DFT results

K3MoO7P [C2/m] by r²SCAN => square root of the a-axis mean-square displacement of K at 298 K 0.124 Å, √⟨u_b²⟩ of K at 298 K 0.141 Å, r.m.s. amplitude of thermal vibration of K along the c-axis at T = 298 K 0.132 Å, square root of the a-axis mean-square displacement of Mo at 298 K 0.100 Å, √⟨u_b²⟩ of Mo at 298 K 0.099 Å, r.m.s. amplitude of thermal vibration of Mo along the c-axis at T = 298 K 0.086 Å
Pb2MnSnBr8 [P2/m] by r2SCAN+U+rVV10 => largest sphere-integrated spin magnetisation 4.57 μ_B